We ran r²SCAN on Mg3VAu12 (space group #123) and found that its states at the Fermi level is 0.42 per eV per atom. When Y3SbAs2 (space group P-3m1) is calculated with r2SCAN+rVV10, the states at the Fermi level is 0.11 per eV per atom. We ran r²SCAN on La2W2Si2C (space group #12) and found that its states at the Fermi level is 0.25 per eV per atom. We ran r²SCAN on La2Pd3Si (space group Pmm2) and found that its states at the Fermi level is 0.53 per eV per atom.